Simulation summary

| Compound | Space group | Theory | Result |
|---|---|---|---|
| rutile titanium dioxide | - | LDA | unit cell volume (6 atoms) 60.34 Å³; volume per atom 10.06 Å³ |
| CsLi2Sb | R-3m | PBEsol+D3(BJ) | unit cell volume (hexagonal axes) 351.6 Å³; number of atoms in the cell 12 |
| Cd2S3SeZn2 | P3m1 | PBEsol | unit cell volume 181.5 Å³; number of formula units Z 1 |
| rock-salt strontium telluride | Fm-3m | PET-OMat-S (machine-learned potential) | unit cell volume 304.3 Å³; number of formula units Z 4; volume per atom 38.04 Å³ |
| ordered GaP0.5Sb0.5 | P3m1 | r2SCAN | unit cell volume (16 atoms) 390.5 Å³; volume per atom 24.41 Å³ |
| AsCuMnO4 | Cmcm | r2SCAN+U | unit cell volume (28 atoms) 328.4 Å³; volume per atom 11.73 Å³ |
| Ba4S3Se | Pm-3m | SCAN+rVV10 | unit cell volume 268.4 Å³; number of formula units Z 1 |
| aluminum bismuth oxide AlBiO2 | C2/m | r2SCAN | unit cell volume 109.2 Å³; number of formula units Z 2; volume per atom 13.65 Å³ |
| LN-type zinc metastannate | - | PBEsol | unit cell volume (hexagonal axes) 339.5 Å³; number of formula units Z 6 |
| Ni3Ga4 | C2/m | PBE | unit cell volume (14 atoms) 207.1 Å³ |
| Al2CdGeP4 | I-4 | r2SCAN | unit cell volume (16 atoms) 342.7 Å³ |
| Cs-Pd-Bi compound Cs2Pd3Bi | R-3m | r2SCAN | unit cell volume (hexagonal axes) 471.8 Å³; number of atoms in the cell 18 |
| Ba-Lu-In compound BaLuIn2 | P4/mmm | PBEsol | unit cell volume (4 atoms) 117.9 Å³ |
| silica (SiO2) | I4_1/amd | PBEsol | unit cell volume 103.6 Å³; number of atoms in the cell 12 |
| rubidium lutetium fluoride Rb3LuF6 | C2/m | PET-MAD-S 1.6 (machine-learned potential) | unit cell volume 403.3 Å³; number of atoms in the cell 20 |
| ZrRe4Si2 | Cmmm | r2SCAN | unit cell volume 220.8 Å³; number of formula units Z 2 |
| Sc-Hf-Sn compound ScHf2Sn | Cmcm | r2SCAN | unit cell volume (16 atoms) 348.2 Å³ |
| Al3As2GaPSb | Cm | GFN1-xTB (tight binding) | unit cell volume 366.2 Å³; number of formula units Z 2 |
| scandium selenide Sc3Se5 | P-1 | r2SCAN+rVV10 | unit cell volume 1537 Å³; number of atoms in the cell 64 |
| full-Heusler Ga2LiRh | - | LDA | unit cell volume (16 atoms) 209.0 Å³; volume per atom 13.06 Å³ |
| TiCr2Ni9 | I4/mmm | r2SCAN | unit cell volume 266.4 Å³; number of formula units Z 2 |
| HgI | Cmme | rVV10 | unit cell volume (8 atoms) 300.9 Å³ |
| Pt-Cu-Al compound PtCuAl4 | P4/mmm | PBEsol | unit cell volume 100.0 Å³; number of formula units Z 1 |
| barium (Ba) | Im-3m | r2SCAN | unit cell volume (2 atoms) 129.7 Å³; volume per atom 64.85 Å³ |